Computed values

HSE06 gives Hf₂BTe (R-3m) a cell volume V (hexagonal axes, 12 atoms) of 226.1 Å³.

r2SCAN predicts that Cu₄Si₃ (P-3m1) has a cell volume V of 197.3 Å³, a number of atoms in the cell of 14 and a volume per atom of 14.09 Å³.

HSE06 predicts that Li5AgAs2 (Pmmn) has a cell volume V (16 atoms) of 262.9 Å³.

SevenNet-0 (machine-learned potential) gives Rh₂PdSi₂ (P4/mbm) a cell volume V of 137.6 Å³ and a number of atoms in the cell of 10.

r2SCAN predicts that Sr₂Au₃Cd₅ (Ibam) has a cell volume V (40 atoms) of 1009 Å³ and a volume per atom of 25.23 Å³.

LDA gives In₆GaSn₂ (C2/m) a cell volume V (18 atoms) of 437.6 Å³.

r2SCAN gives Ti6Co2AuC6 (Cmme) a cell volume V (60 atoms) of 655.2 Å³.

MACE-MPA-0 (machine-learned potential) predicts that SrMo₂Ge₂C (P4/mmm) has a cell volume V of 103.9 Å³ and a number of atoms in the cell of 6.

vdW-DF-cx predicts that TaC (P-62m) has a cell volume V of 72.16 Å³, a number of atoms in the cell of 6 and a volume per atom of 12.03 Å³.

r2SCAN gives Li₃Pm₂DyS₆ (C2/m) a cell volume V of 512.4 Å³ and a number of atoms in the cell of 24.

r²SCAN+U predicts that Cs2TlVF6 (R-3m) has a cell volume V (hexagonal axes) of 589.8 Å³ and a number of atoms in the cell of 30.

revPBE gives CaCNP (R3m) a cell volume V (hexagonal axes) of 257.9 Å³ and a number of atoms in the cell of 12.